DFT results

We ran rSCAN on RhCu2 in P-3m1 and found that its volume of the conventional unit cell (3 atoms) is 37.59 Å³.

When Al4AsP3 in Amm2 is calculated with DFT-PBEsol, the volume of the conventional unit cell is 336.9 Å³ and the number of formula units Z is 2.

We ran PET-OMat-S+D3(BJ) (machine-learned potential) on C34H30N4S2 in P-1 and found that its volume of the conventional unit cell (Z = 1) is 673.1 Å³.

When Si4Yb5 in Pnma is calculated with DFT-r2SCAN, the volume of the conventional unit cell is 837.0 Å³, the number of atoms in the cell is 36 and the volume per atom is 23.25 Å³.

We ran DFT (LDA) on In2Al2N3Sb in P3m1 and found that its volume of the conventional unit cell (8 atoms) is 128.1 Å³ and its volume per atom is 16.01 Å³.

We ran DFT (LDA) on Sn4SSe2Te in P4mm and found that its volume of the conventional unit cell is 216.6 Å³ and its number of formula units Z is 1.

We ran DFT-r2SCAN on C2N2TaZr3 in R-3m and found that its volume of the conventional unit cell (hexagonal axes) is 289.4 Å³ and its number of atoms in the cell is 24.

We ran PET-OMAD-S (machine-learned potential) on Br3CaCs in P63/mmc and found that its volume of the conventional unit cell is 361.7 Å³, its number of atoms in the cell is 10 and its volume per atom is 36.17 Å³.

We ran DFT-r2SCAN on NbW in Pm-3m and found that its volume of the conventional unit cell (2 atoms) is 33.65 Å³.

When GaPd2Sc in Fm-3m is calculated with DFT-r2SCAN, the volume of the conventional unit cell (Z = 4) is 254.4 Å³.

We ran DFT-PBE on AsCuPdS2 in Cmc21 and found that its volume of the conventional unit cell is 361.0 Å³ and its number of formula units Z is 4.

We ran HISS on CdCu2Se4Si in I-42m and found that its volume of the conventional unit cell (Z = 2) is 359.2 Å³.

We ran DFT-PBEsol on Ge4Si3Sn3 in Cm and found that its volume of the conventional unit cell is 513.6 Å³ and its number of formula units Z is 2.

When Ag2HgGeS4 in I-42m is calculated with vdW-DF, the volume of the conventional unit cell is 404.2 Å³ and the number of formula units Z is 2.

We ran WC on S2Sr in I4/mcm and found that its volume of the conventional unit cell (Z = 4) is 279.8 Å³.

When Rb2S2SeZr in Cmcm is calculated with r²SCAN+rVV10, the volume of the conventional unit cell is 749.5 Å³ and the number of formula units Z is 4.

When C3Si in P31m is calculated with DFT-r2SCAN, the volume of the conventional unit cell (Z = 3) is 96.22 Å³.

We ran PET-OMAD-S (machine-learned potential) on Al2GaN3 in P3m1 and found that its volume of the conventional unit cell (Z = 1) is 64.74 Å³.

We ran DFT (LDA) on TiSbSe4 in C2/m and found that its volume of the conventional unit cell is 273.7 Å³ and its number of atoms in the cell is 12.

When BaLi4 in I4/mmm is calculated with DFT-r2SCAN, the volume of the conventional unit cell is 318.9 Å³ and the number of atoms in the cell is 10.

When TiCrC in R3m is calculated with DFT-PBEsol, the volume of the conventional unit cell (hexagonal axes, 9 atoms) is 99.87 Å³.

When AgCdKS2 in P2/c is calculated with PET-OMAD-S (machine-learned potential), the volume of the conventional unit cell (10 atoms) is 256.1 Å³.

When Ga3InSe3Te in P3m1 is calculated with r²SCAN+D3(BJ)-ATM, the volume of the conventional unit cell is 219.3 Å³ and the number of formula units Z is 1.

When In3Pt in I4/mmm is calculated with r²SCAN+SOC, the volume of the conventional unit cell is 166.7 Å³, the number of formula units Z is 2 and the volume per atom is 20.84 Å³.

We ran DFT-PBE on KSScTe in R3m and found that its volume of the conventional unit cell (hexagonal axes) is 332.1 Å³ and its number of formula units Z is 3.

We ran DFT-r2SCAN on Cu4Mg9Y11 in Cmmm and found that its volume of the conventional unit cell (48 atoms) is 1208 Å³ and its volume per atom is 25.16 Å³.

When AuCaP in P63/mmc is calculated with rMS-RPBEl, the volume of the conventional unit cell is 128.3 Å³, the number of atoms in the cell is 6 and the volume per atom is 21.39 Å³.

When stumpflite (PtSb) is calculated with DFT-PBEsol, the volume of the conventional unit cell (Z = 2) is 82.23 Å³.

We ran PET-MAD-S 1.6 (machine-learned potential) on Cd2SeTe in P3m1 and found that its volume of the conventional unit cell (4 atoms) is 128.2 Å³.

We ran DFT-r2SCAN on CoNi4Si10 in I4/m and found that its volume of the conventional unit cell is 382.9 Å³ and its number of atoms in the cell is 30.

When CuMg3Rh2 in P4/mmm is calculated with DFT (LDA), the volume of the conventional unit cell (Z = 1) is 85.61 Å³ and the volume per atom is 14.27 Å³.

We ran DFT-r2SCAN on Sc2MnNi3 in P63/mmc and found that its volume of the conventional unit cell (12 atoms) is 170.4 Å³.